Calculated properties

When SrPuO2(SeO3)2 (space group P-1) is calculated with r²SCAN+U, the net magnetic moment is 0.17 μB per atom.
When Sc6SbO12 (space group R-3) is calculated with r²SCAN (remark: the magnetic order is undecided), the net magnetic moment is 0.05 μB per atom.
We ran r²SCAN+rVV10 on NaCaNpCl6 (space group P-31c) and found that its net magnetic moment is 0.44 μB per atom.
We ran vdW-DF2 on dhcp La and found that its net magnetic moment is 0.00 μB per atom.
When cerium hafnium oxide (Ce5Hf2O12) (space group C2/m) is calculated with r²SCAN (remark: the magnetic order is undecided), the net magnetic moment is 0.00 μB per atom.
When intermetallic GdAgTl (space group P-6m2) is calculated with r²SCAN, the net magnetic moment is 2.51 μB per atom.
We ran r²SCAN+U on Li4Fe3Cr3Sb2O16 (space group Cm) (remark: the magnetic order is undecided) and found that its net magnetic moment is 0.29 μB per atom.
When intermetallic La5Ni2Al3 (space group Cmcm) is calculated with r²SCAN, the net magnetic moment is 0.00 μB per atom.
We ran r²SCAN on FeCo2Ir2ZnGa2 (space group P4mm) and found that its net magnetic moment is 0.65 μB per atom.
We ran r²SCAN on intermetallic V2RhIr3 (space group Cmmm) and found that its net magnetic moment is 0.14 μB per atom.
We ran N12-SX on W2CrTe4Se2 (space group P3m1) and found that its net magnetic moment is 0.24 μB per atom.
When Ag2HgSiTe4 (space group I-42m) is calculated with r²SCAN+rVV10, the net magnetic moment is 0.00 μB per atom.